First-principles data

BaTa$_2$F$_{12}$ (P1); r²SCAN; stiffness coefficient c$_{11}$: 26.1 GPa; stiffness coefficient c$_{12}$: 14.6 GPa; stiffness coefficient c$_{13}$: 13.7 GPa; stiffness coefficient c$_{22}$: 26.6 GPa; stiffness coefficient c$_{23}$: 17.6 GPa; stiffness coefficient c$_{33}$: 50.0 GPa
CoAl2Cl8 (C2/c); r2SCAN+U+rVV10; stiffness coefficient c$_{11}$: 28.3 GPa; stiffness coefficient c$_{12}$: 9.9 GPa; stiffness coefficient c$_{13}$: 11.1 GPa; stiffness coefficient c$_{22}$: 15.7 GPa; stiffness coefficient c$_{23}$: 6.0 GPa; stiffness coefficient c$_{33}$: 28.9 GPa
Cu3NbSe3S (R3m); r²SCAN; stiffness coefficient c$_{11}$: 75.4 GPa; stiffness coefficient c$_{12}$: 22.4 GPa; stiffness coefficient c$_{13}$: 25.1 GPa; stiffness coefficient c$_{33}$: 63.7 GPa; stiffness coefficient c$_{44}$: 29.6 GPa; stiffness coefficient c$_{14}$: 7.2 GPa
Na2CoS2 (Ibam); r²SCAN; stiffness coefficient c$_{11}$: 51.0 GPa; stiffness coefficient c$_{12}$: 35.4 GPa; stiffness coefficient c$_{13}$: 24.8 GPa; stiffness coefficient c$_{22}$: 63.4 GPa; stiffness coefficient c$_{23}$: 21.7 GPa; stiffness coefficient c$_{33}$: 58.8 GPa
Ba$_2$Zn$_2$As$_2$O (P6$_3$/mmc); r²SCAN; stiffness coefficient c$_{11}$: 110 GPa; stiffness coefficient c$_{12}$: 49.0 GPa; stiffness coefficient c$_{13}$: 30.7 GPa; stiffness coefficient c$_{33}$: 96.0 GPa; stiffness coefficient c$_{44}$: 43.8 GPa
SrCF (C2/m); r²SCAN; stiffness coefficient c$_{46}$: 13.6 GPa
Bi3Se4Br (C2/m); r2SCAN+rVV10; stiffness coefficient c$_{11}$: 54.3 GPa; stiffness coefficient c$_{12}$: 26.9 GPa; stiffness coefficient c$_{13}$: 19.1 GPa; stiffness coefficient c$_{22}$: 79.6 GPa; stiffness coefficient c$_{23}$: 17.3 GPa; stiffness coefficient c$_{33}$: 60.6 GPa
Ba2Co(OH)6 (P21/c); r2SCAN+U; stiffness coefficient c$_{46}$: 2.0 GPa
BaSrAg$_5$Al$_5$ (Amm2); r²SCAN; stiffness coefficient c$_{11}$: 122 GPa; stiffness coefficient c$_{12}$: 33.4 GPa; stiffness coefficient c$_{13}$: 47.8 GPa; stiffness coefficient c$_{22}$: 94.9 GPa; stiffness coefficient c$_{23}$: 45.3 GPa; stiffness coefficient c$_{33}$: 101 GPa
IrAsP (P2$_1$/c); r²SCAN; stiffness coefficient c$_{46}$: -30.5 GPa
AgAu$_2$Zn$_8$ (Immm); r²SCAN; stiffness coefficient c$_{11}$: 143 GPa; stiffness coefficient c$_{12}$: 103 GPa; stiffness coefficient c$_{13}$: 108 GPa; stiffness coefficient c$_{22}$: 109 GPa; stiffness coefficient c$_{23}$: 83.4 GPa; stiffness coefficient c$_{33}$: 116 GPa
Hf$_4$AuC$_2$Bi (P$\bar{6}$m2); r²SCAN; stiffness coefficient c$_{11}$: 256 GPa; stiffness coefficient c$_{12}$: 99.9 GPa; stiffness coefficient c$_{13}$: 99.4 GPa; stiffness coefficient c$_{33}$: 255 GPa; stiffness coefficient c$_{44}$: 42.9 GPa
ErZnAsO (P4/nmm); r²SCAN; stiffness coefficient c$_{11}$: 207 GPa; stiffness coefficient c$_{12}$: 38.9 GPa; stiffness coefficient c$_{13}$: 44.3 GPa; stiffness coefficient c$_{33}$: 130 GPa; stiffness coefficient c$_{44}$: 21.8 GPa; stiffness coefficient c$_{66}$: 45.9 GPa
Ag$_2$CrV$_2$S$_6$ (C2/m); r²SCAN; stiffness coefficient c$_{46}$: 0.6 GPa
Y2Bi2O (C2/m); r2SCAN+rVV10; stiffness coefficient c$_{44}$: 42.5 GPa; stiffness coefficient c$_{55}$: 21.1 GPa; stiffness coefficient c$_{66}$: 35.4 GPa; stiffness coefficient c$_{15}$: -3.6 GPa; stiffness coefficient c$_{25}$: -15.6 GPa; stiffness coefficient c$_{35}$: -3.8 GPa
Mg3V2O8 (Cmce); r²SCAN; stiffness coefficient c$_{44}$: 64.0 GPa; stiffness coefficient c$_{55}$: 82.2 GPa; stiffness coefficient c$_{66}$: 65.0 GPa
C$_{34}$H$_{22}$N$_6$O$_{14}$Zn$_4$ (P$\bar{1}$); r2SCAN+rVV10; stiffness coefficient c$_{24}$: -26.3 GPa; stiffness coefficient c$_{25}$: -1.2 GPa; stiffness coefficient c$_{26}$: -7.3 GPa; stiffness coefficient c$_{34}$: -14.9 GPa; stiffness coefficient c$_{35}$: -1.1 GPa; stiffness coefficient c$_{36}$: 3.9 GPa
FeRuIr$_4$ (Pmmm); r²SCAN; stiffness coefficient c$_{11}$: 624 GPa; stiffness coefficient c$_{12}$: 226 GPa; stiffness coefficient c$_{13}$: 133 GPa; stiffness coefficient c$_{22}$: 508 GPa; stiffness coefficient c$_{23}$: 232 GPa; stiffness coefficient c$_{33}$: 594 GPa
HfZnGa (P6$_3$/mmc); r²SCAN; stiffness coefficient c$_{11}$: 242 GPa; stiffness coefficient c$_{12}$: 67.0 GPa; stiffness coefficient c$_{13}$: 86.7 GPa; stiffness coefficient c$_{33}$: 194 GPa; stiffness coefficient c$_{44}$: 106 GPa
Pt$_3$Ag$_5$ (R$\bar{3}$m); r²SCAN; stiffness coefficient c$_{11}$: 249 GPa; stiffness coefficient c$_{12}$: 128 GPa; stiffness coefficient c$_{13}$: 110 GPa; stiffness coefficient c$_{33}$: 241 GPa; stiffness coefficient c$_{44}$: 34.9 GPa; stiffness coefficient c$_{14}$: 17.3 GPa
MgSnF4 (P-1); r²SCAN; stiffness coefficient c$_{45}$: -0.8 GPa; stiffness coefficient c$_{46}$: -1.6 GPa; stiffness coefficient c$_{56}$: -7.8 GPa
Zr$_3$PtC (Cmcm); r²SCAN; stiffness coefficient c$_{44}$: 67.4 GPa; stiffness coefficient c$_{55}$: 89.5 GPa; stiffness coefficient c$_{66}$: 92.1 GPa
TiAuSn (P63mc); r²SCAN; stiffness coefficient c$_{11}$: 188 GPa; stiffness coefficient c$_{12}$: 116 GPa; stiffness coefficient c$_{13}$: 63.3 GPa; stiffness coefficient c$_{33}$: 73.3 GPa; stiffness coefficient c$_{44}$: 33.0 GPa
Ti5RuZn4 (P4/mmm); r²SCAN; stiffness coefficient c$_{11}$: 208 GPa; stiffness coefficient c$_{12}$: 113 GPa; stiffness coefficient c$_{13}$: 107 GPa; stiffness coefficient c$_{44}$: 96.5 GPa; stiffness coefficient c$_{66}$: 105 GPa